First-principles data

Q: What does r2SCAN give for the scheelite-type strontium molybdate(0 0 1) surface?
A: The ΔE_H* (anion site) is 0.82 eV.